{"formula": "Mo2CrLi3O6", "sg": "C2/m", "xc": "DFT (r2SCAN)", "remark": "not the ground state; doubtful", "conventional cell volume (24 atoms) [Å³]": 217.3}